Simulation summary

With r²SCAN+rVV10 with HSE06 band edges, we obtain for graphite/1L-SnS (remark: this method failed a lab check: a barrier's change between two contacts, against spectra) an n-SBH of 1.789 eV and a p-SBH of 0.349 eV.
Calculations on YSbF8 (space group P21/m) (at 300 K) with r²SCAN yield an a-axis lattice thermal conductivity of a single 100 nm grain of 0.93 W/mK, a b-axis lattice thermal conductivity of a single 100 nm grain of 1.7 W/mK and a phonon thermal conductivity in the c direction inside one 100 nm grain of 1.1 W/mK.
With r²SCAN, we obtain for PrBi2O4I (space group P4/mmm, No. 123) (remark: 4f levels left out) a ΔE_hull of 0.0 meV per atom, a ρ of 8.00 g/cm^3 and a ΔEf with SOC of -1.922 eV/atom.
With r²SCAN with HSE06 band edges, we obtain for substitutional nitrogen on the oxygen site in 2H-CuInO2 (in the growth that favours it most) (remark: further charges may be stable) an energy of defect formation with the Fermi level at the gap centre of 3.56 eV.
With r²SCAN, we obtain for ScSeS (space group P2_1, No. 4) a VLT (10 nm film) of 65 %, a hyperbolic window width of 1.44 eV and an absorptive part ε2 of the interband dielectric function averaged from 800 to 2500 nm of 0.10.
Calculations on SrZr(AsO4)2 (space group P-3m1, No. 164) with r²SCAN yield a formation energy per atom of -2.34 eV/atom.
Calculations on PdGa (space group Pnma, No. 62) with GGA-PBEsol yield a D(E) averaged from about 0.4 eV below to about 0.4 eV above EF of 0.347 states/eV per atom.
With r²SCAN on a learned potential's paths, we obtain for sulfur vacancy (V_{S}) diffusion in α-MnS (ion charge: -2, path: the easiest) a migration energy ΔEm of 1.46 eV.
With r²SCAN, we obtain for Y2MgAl2 (space group P4/mbm) a plasma frequency of 3.33 eV, a Fermi velocity vF (rms) of 3.96 ×10⁵ m/s, a ρ0λ product of 18.6 ×10⁻¹⁶ Ω m², a min. plasma freq. of 3.23 eV, a plasma frequency along the direction where it is highest of 3.38 eV and a ρλ product along the best axis of 18.3 ×10⁻¹⁶ Ω m².
Calculations on Ta5Nb4Pd (space group P4/mmm) with r²SCAN yield an unscreened Drude plasma frequency ħω_p of 5.83 eV, a minimum unscreened ħω_p over polarizations of 4.49 eV, an energy of the lowest plasmon mode of 13.66 eV, a −ε1/ε2 at 633 nm of 0.41, a solar energy absorption of an opaque layer of 32 % and a VLT (10 nm film) of 26 %.
Calculations on Ag2Cu4F9 (space group P-1, No. 2) with r²SCAN+U yield a ΔE_hull of 111 meV per atom and a ρ of 5.46 g/cm^3.
Calculations on ScMgAgAl (space group F-43m, No. 216) with r²SCAN yield a Sc 3d orbital occupancy per atom of 2.1, an occupied Sc 3d band center relative to the Fermi level of -1.85 eV, an Ag 4d orbital occupancy per atom of 9.8, an occupied Ag 4d band center relative to the Fermi level of -5.46 eV, an Al 3p orbital occupancy per atom of 3.1 and an occupied Al 3p band center relative to the Fermi level of -2.50 eV.
With r²SCAN, we obtain for MnTi2O4 (space group Pnnm, No. 58) a volume of 11.2 Å^3/atom.
Calculations on AlTi3N2 MAX phase (spin-orbit: if heavy) with phonons alone in r²SCAN, at 300 K yield a phonon-limited electrical resistivity at 300 K of 64.86 μΩ cm and an electron λ_mfp (300 K, r2SCAN, any SOC correction applied) of 3.6 nm.
With r²SCAN+rVV10, we obtain for the (110) ordered Mg0.5Zn0.5Se surface (space group I-42d, No. 122) (top layer MgZnSe2, then MgZnSe2) an out-of-plane displacement of outer selenium atoms (positive away from the slab centre) of 0.16 Å, an out-of-plane displacement of outer magnesium atoms (positive away from the slab centre) of -0.40 Å and an out-of-plane displacement of outer zinc atoms (positive away from the slab centre) of -0.48 Å.
With r²SCAN+rVV10, we obtain for Fm-3m LaP(100) on F-43m CdTe(100) a work of separation of 0.656 J/m^2, a shortest interfacial contact distance of 2.56 Å and an interface dipole barrier of -0.935 eV.
With r²SCAN, we obtain for Ag3AsS4 (space group P-43n, No. 218) a valence-band separation Ev1 − Ev2 of 0.00 eV.
With r²SCAN, we obtain for Ba2PtHfO6 (space group Fm-3m) a Ba RMS displacement per axis at 0 K of 0.034 Å, a Pt RMS displacement per axis at 0 K of 0.023 Å, a Hf RMS displacement per axis at 0 K of 0.026 Å and an O RMS displacement per axis at 0 K of 0.057 Å.
Calculations on IrSF (space group P3m1, No. 156) with r²SCAN+rVV10 yield a B/G of 1.63, a longitudinal elastic wave velocity (vl) of 3.64 km s⁻¹, a transverse sound velocity of 2.11 km s⁻¹, a Debye-averaged speed of sound of 2.34 km s⁻¹, a θD of 282 K and a theoretical minimum κL of 0.71 W/mK.
With r²SCAN, we obtain for Y2RuPt3Si4 (space group P-4m2, No. 115) an average QTAIM atomic volume of Y of 14.6 Å^3, an average QTAIM atomic volume of Ru of 19.2 Å^3, an average QTAIM atomic volume of Pt of 24.5 Å^3 and an average QTAIM atomic volume of Si of 11.7 Å^3.
With r²SCAN, we obtain for ZrRhPdAl (space group I-4m2, No. 119) an Al 3p orbital occupancy per atom of 2.3 and an occupied Al 3p band center relative to the Fermi level of -3.39 eV.
Calculations on the zinc telluride (110)/rhombohedral germanium telluride (11-20) interface with r²SCAN+rVV10 with HSE06 band edges yield a conduction band discontinuity ΔEc (positive if higher in ZnTe) of 0.71 eV.
With HSE06+SOC, we obtain for conduction electrons in AgPF6 (space group Fm-3m, No. 225) a thermoelectric power (TEP) at 300 K with doping of 1e+18 per cubic centimetre of -435 μV/K, a thermoelectric power (TEP) at 300 K with doping of 1e+19 per cubic centimetre of -242 μV/K and a thermoelectric power (TEP) at 300 K with doping of 1e+20 per cubic centimetre of -85 μV/K.
With DD-RSH-CAM, we obtain for the nitrogen vacancy in Ca2GeSiN4 (space group I-4, No. 82) a trap level Et − Ev (0/-) of 3.79 eV and a trap depth Ec − Et (0/-) of 1.77 eV.